Simulation summary

SiN in Cmc2$_{1}$, No. 36 / DFT-HSE06 / calculated direct band gap: 3.29 eV / mass per unit volume: 2.78 g/cm3 [measured: SiN (phase not stated): density = 3.17 g/cm³ (silicocyanogen, (Si2N2)x)]
Fe$_{2}$Cd$_{2}$O$_{7}$ in Fd$\bar{3}$m, No. 227 / r2SCAN+U / calculated direct band gap: 0.20 eV
Au$_{2}$Cs$_{6}$BrCl$_{3}$ in C2/m, No. 12 / DFT-HSE06 / calculated direct band gap: 3.88 eV / calculated E$_{g}$ (with SOC): 3.71 eV / calculated direct band gap with SOC: 3.85 eV
ErPm$_{2}$Li$_{3}$S$_{6}$ in C2/m, No. 12 / DFT-r2SCAN (remark: 4f levels left out) / calculated direct band gap: 2.67 eV
KLiTlBr3 in P21/m / DFT-HSE06 / calculated direct band gap: 4.43 eV / calculated E$_{g}$ (with SOC): 4.19 eV / calculated direct band gap with SOC: 4.19 eV
Np$_{2}$BiTl$_{3}$S$_{6}$ in C2/m, No. 12 / DFT-HSE06 / calculated direct band gap: 1.42 eV
PbS$_{2}$ in Pnnm, No. 58 / DFT-HSE06 / calculated direct band gap: 1.62 eV / calculated E$_{g}$ (with SOC): 0.89 eV / calculated direct band gap with SOC: 1.22 eV
SrScP$_{2}$O$_{8}$ in C2/m, No. 12 / DFT-HSE06 / calculated direct band gap: 2.34 eV
NbCuCs$_{2}$S$_{4}$ in Fddd, No. 70 / r2SCAN+rVV10 / calculated direct band gap: 2.28 eV
AlPaGeO₆ in P3̄1c / DFT-HSE06 / calculated direct band gap: 4.72 eV / calculated E$_{g}$ (with SOC): 4.50 eV / calculated direct band gap with SOC: 4.57 eV
BaSiAs$_{2}$ in I$\bar{4}$2d, No. 122 / DFT-HSE06 / calculated direct band gap: 1.09 eV / calculated E$_{g}$ (with SOC): 1.08 eV
AgSi2BO6 in C2/c / DFT-HSE06 / calculated direct band gap: 4.86 eV / calculated E$_{g}$ (with SOC): 4.52 eV